{"compound": "CdSbP", "space_group": "P3m1", "method": "rVV10", "cell volume V [Å³]": 74.57, "number of formula units Z": 1}
{"compound": "Zr6InZn", "space_group": "Pm-3", "method": "DFT-HSE06", "volume of the unit cell (Z = 1) [Å³]": 172.7}
{"compound": "TiWSi4", "space_group": "F222", "method": "DFT-PBE", "unit cell volume (Z = 4) [Å³]": 332.0}
{"compound": "Hf2SiN", "space_group": "P63/mmc", "method": "DFT-PBEsol", "volume of the unit cell [Å³]": 116.0, "number of formula units Z": 2}